DFT results

## MnTi(BO3)2 (R-3)
r²SCAN+U results
average self-force constant of Mn: 121 N/m
average self-force constant of Ti: 341 N/m
average self-force constant of B: 597 N/m
average self-force constant of O: 328 N/m